Calculated properties

[DFT (r2SCAN)] Hg3(AsO4)Br [P213]: constant-volume heat capacity at 50 K = 78.3 J/(mol K), constant-volume heat capacity at 100 K = 123.3 J/(mol K), constant-volume heat capacity at 200 K = 166.5 J/(mol K), constant-volume heat capacity at 298 K = 188.1 J/(mol K), constant-volume heat capacity at 600 K = 212.4 J/(mol K), constant-volume heat capacity at 1000 K = 219.6 J/(mol K)
[DFT (r2SCAN)] marcasite-type OsTe₂: constant-volume heat capacity at 50 K = 20.1 J/(mol K), constant-volume heat capacity at 100 K = 49.2 J/(mol K), constant-volume heat capacity at 200 K = 66.9 J/(mol K), constant-volume heat capacity at 298 K = 71.1 J/(mol K), constant-volume heat capacity at 600 K = 73.8 J/(mol K), constant-volume heat capacity at 1000 K = 74.4 J/(mol K)
[DFT (r2SCAN)] In3GaO6 [R-3]: constant-volume heat capacity at 50 K = 26 J/(mol K), constant-volume heat capacity at 100 K = 78 J/(mol K), constant-volume heat capacity at 200 K = 156 J/(mol K), constant-volume heat capacity at 298 K = 196 J/(mol K), constant-volume heat capacity at 600 K = 233 J/(mol K), constant-volume heat capacity at 1000 K = 243 J/(mol K)
[r2SCAN+rVV10] rock-salt CsCl [Fm-3m]: constant-volume heat capacity at 50 K = 31.8 J/(mol K), constant-volume heat capacity at 100 K = 43.6 J/(mol K), constant-volume heat capacity at 200 K = 48.2 J/(mol K), constant-volume heat capacity at 298 K = 49.2 J/(mol K), constant-volume heat capacity at 600 K = 49.6 J/(mol K), constant-volume heat capacity at 1000 K = 49.8 J/(mol K); vs expt.: CsCl (cubic, Pm-3m): heat capacity 52.46 J/(mol K)
[DFT (r2SCAN)] K2AlF5 [P4/mmm]: constant-volume heat capacity at 50 K = 43.2 J/(mol K), constant-volume heat capacity at 100 K = 89.6 J/(mol K), constant-volume heat capacity at 200 K = 142.4 J/(mol K), constant-volume heat capacity at 298 K = 166.4 J/(mol K), constant-volume heat capacity at 600 K = 189.6 J/(mol K), constant-volume heat capacity at 1000 K = 196.0 J/(mol K)
[r2SCAN+U] α-CrPO4-type SrCo₂Fe(PO₄)₃: constant-volume heat capacity at 50 K = 42 J/(mol K), constant-volume heat capacity at 100 K = 129 J/(mol K), constant-volume heat capacity at 200 K = 249 J/(mol K), constant-volume heat capacity at 298 K = 319 J/(mol K), constant-volume heat capacity at 600 K = 414 J/(mol K), constant-volume heat capacity at 1000 K = 450 J/(mol K)
[DFT (r2SCAN)] orthorhombic PbCu₃V₂O₈Cl₂ [Ibam]: constant-volume heat capacity at 50 K = 77 J/(mol K), constant-volume heat capacity at 100 K = 166 J/(mol K), constant-volume heat capacity at 200 K = 266 J/(mol K), constant-volume heat capacity at 298 K = 315 J/(mol K), constant-volume heat capacity at 600 K = 371 J/(mol K), constant-volume heat capacity at 1000 K = 387 J/(mol K)
[DFT (r2SCAN)] Cu2ZnSiSe4 [I-4]: constant-volume heat capacity at 50 K = 64.8 J/(mol K), constant-volume heat capacity at 100 K = 125.6 J/(mol K), constant-volume heat capacity at 200 K = 171.2 J/(mol K), constant-volume heat capacity at 298 K = 185.6 J/(mol K), constant-volume heat capacity at 600 K = 196.0 J/(mol K), constant-volume heat capacity at 1000 K = 198.4 J/(mol K)
[DFT (r2SCAN)] orthorhombic CaGa [Cmcm]: constant-volume heat capacity at 50 K = 18.0 J/(mol K), constant-volume heat capacity at 100 K = 36.4 J/(mol K), constant-volume heat capacity at 200 K = 45.8 J/(mol K), constant-volume heat capacity at 298 K = 48.0 J/(mol K), constant-volume heat capacity at 600 K = 49.4 J/(mol K), constant-volume heat capacity at 1000 K = 49.8 J/(mol K)
[r2SCAN+U] BaNi3V2O8(OH)2 [R-3m]: constant-volume heat capacity at 50 K = 58 J/(mol K), constant-volume heat capacity at 100 K = 137 J/(mol K), constant-volume heat capacity at 200 K = 247 J/(mol K), constant-volume heat capacity at 298 K = 310 J/(mol K), constant-volume heat capacity at 600 K = 389 J/(mol K), constant-volume heat capacity at 1000 K = 418 J/(mol K)
[r2SCAN+rVV10] SrCa2BiN [P4/mmm]: constant-volume heat capacity at 50 K = 41.5 J/(mol K), constant-volume heat capacity at 100 K = 77.5 J/(mol K), constant-volume heat capacity at 200 K = 106.0 J/(mol K), constant-volume heat capacity at 298 K = 115.5 J/(mol K), constant-volume heat capacity at 600 K = 122.0 J/(mol K), constant-volume heat capacity at 1000 K = 124.0 J/(mol K)
[DFT (r2SCAN)] ε-Fe₂N [P3̄1m]: constant-volume heat capacity at 50 K = 9.6 J/(mol K), constant-volume heat capacity at 100 K = 30.0 J/(mol K), constant-volume heat capacity at 200 K = 52.2 J/(mol K), constant-volume heat capacity at 298 K = 62.1 J/(mol K), constant-volume heat capacity at 600 K = 71.1 J/(mol K), constant-volume heat capacity at 1000 K = 73.5 J/(mol K); vs expt.: Fe2N (phase not stated): heat capacity 70.6 J/(mol K) (298 K)
[DFT (r2SCAN)] FeCo3 [Fm-3m]: constant-volume heat capacity at 50 K = 12.4 J/(mol K), constant-volume heat capacity at 100 K = 49.2 J/(mol K), constant-volume heat capacity at 200 K = 82.0 J/(mol K), constant-volume heat capacity at 298 K = 91.2 J/(mol K), constant-volume heat capacity at 600 K = 97.6 J/(mol K), constant-volume heat capacity at 1000 K = 98.8 J/(mol K)
[r2SCAN+U] ScCrTeO6 [P-31c]: constant-volume heat capacity at 50 K = 12.6 J/(mol K), constant-volume heat capacity at 100 K = 48.6 J/(mol K), constant-volume heat capacity at 200 K = 117.9 J/(mol K), constant-volume heat capacity at 298 K = 160.2 J/(mol K), constant-volume heat capacity at 600 K = 204.3 J/(mol K), constant-volume heat capacity at 1000 K = 216.9 J/(mol K)
[DFT (r2SCAN)] YPdF6 [P-1]: constant-volume heat capacity at 50 K = 42.4 J/(mol K), constant-volume heat capacity at 100 K = 92.8 J/(mol K), constant-volume heat capacity at 200 K = 148.0 J/(mol K), constant-volume heat capacity at 298 K = 171.2 J/(mol K), constant-volume heat capacity at 600 K = 191.2 J/(mol K), constant-volume heat capacity at 1000 K = 196.8 J/(mol K)
[DFT (r2SCAN)] orthorhombic CuSnIrS₄ [Imma]: constant-volume heat capacity at 50 K = 35.0 J/(mol K), constant-volume heat capacity at 100 K = 82.6 J/(mol K), constant-volume heat capacity at 200 K = 136.5 J/(mol K), constant-volume heat capacity at 298 K = 155.4 J/(mol K), constant-volume heat capacity at 600 K = 169.4 J/(mol K), constant-volume heat capacity at 1000 K = 172.9 J/(mol K)
[DFT (r2SCAN)] YIr2Si2 [I4/mmm]: constant-volume heat capacity at 50 K = 27.0 J/(mol K), constant-volume heat capacity at 100 K = 62.5 J/(mol K), constant-volume heat capacity at 200 K = 97.5 J/(mol K), constant-volume heat capacity at 298 K = 110.5 J/(mol K), constant-volume heat capacity at 600 K = 121.0 J/(mol K), constant-volume heat capacity at 1000 K = 123.5 J/(mol K)
[DFT (r2SCAN)] orthorhombic Mg₃SeS₂ [Immm]: constant-volume heat capacity at 50 K = 24.6 J/(mol K), constant-volume heat capacity at 100 K = 78.0 J/(mol K), constant-volume heat capacity at 200 K = 124.2 J/(mol K), constant-volume heat capacity at 298 K = 136.8 J/(mol K), constant-volume heat capacity at 600 K = 146.4 J/(mol K), constant-volume heat capacity at 1000 K = 148.2 J/(mol K)
[DFT (r2SCAN)] quartz-type BAsO₄: constant-volume heat capacity at 50 K = 9.6 J/(mol K), constant-volume heat capacity at 100 K = 30.6 J/(mol K), constant-volume heat capacity at 200 K = 64.2 J/(mol K), constant-volume heat capacity at 298 K = 88.2 J/(mol K), constant-volume heat capacity at 600 K = 126.0 J/(mol K), constant-volume heat capacity at 1000 K = 139.8 J/(mol K)
[DFT (r2SCAN)] monoclinic KCO₂N₃ [P2₁/c]: constant-volume heat capacity at 50 K = 39.2 J/(mol K), constant-volume heat capacity at 100 K = 69.3 J/(mol K), constant-volume heat capacity at 200 K = 94.5 J/(mol K), constant-volume heat capacity at 298 K = 111.3 J/(mol K), constant-volume heat capacity at 600 K = 142.1 J/(mol K), constant-volume heat capacity at 1000 K = 158.9 J/(mol K)
[DFT (r2SCAN)] huntite-type ErAl₃(BO₃)₄: constant-volume heat capacity at 50 K = 22 J/(mol K), constant-volume heat capacity at 100 K = 80 J/(mol K), constant-volume heat capacity at 200 K = 204 J/(mol K), constant-volume heat capacity at 298 K = 290 J/(mol K), constant-volume heat capacity at 600 K = 412 J/(mol K), constant-volume heat capacity at 1000 K = 462 J/(mol K)
[DFT (r2SCAN)] cubic Ti₆Al₂C [Fm3̄m]: constant-volume heat capacity at 50 K = 34.2 J/(mol K), constant-volume heat capacity at 100 K = 105.3 J/(mol K), constant-volume heat capacity at 200 K = 172.8 J/(mol K), constant-volume heat capacity at 298 K = 196.2 J/(mol K), constant-volume heat capacity at 600 K = 216.0 J/(mol K), constant-volume heat capacity at 1000 K = 221.4 J/(mol K)
[DFT (r2SCAN)] tetragonal ErBi₂O₄Cl [P4/mmm]: constant-volume heat capacity at 50 K = 47.2 J/(mol K), constant-volume heat capacity at 100 K = 93.6 J/(mol K), constant-volume heat capacity at 200 K = 145.6 J/(mol K), constant-volume heat capacity at 298 K = 169.6 J/(mol K), constant-volume heat capacity at 600 K = 191.2 J/(mol K), constant-volume heat capacity at 1000 K = 196.0 J/(mol K)
[DFT (r2SCAN)] Ba7Al(BO3)6 [R-3]: constant-volume heat capacity at 50 K = 144 J/(mol K), constant-volume heat capacity at 100 K = 298 J/(mol K), constant-volume heat capacity at 200 K = 464 J/(mol K), constant-volume heat capacity at 298 K = 560 J/(mol K), constant-volume heat capacity at 600 K = 701 J/(mol K), constant-volume heat capacity at 1000 K = 758 J/(mol K)